formula  space group  theory  volume of the unit cell [Å³]  number of atoms in the cell
Sc3PtGa2Al3  P-62m  r²SCAN  158.6  9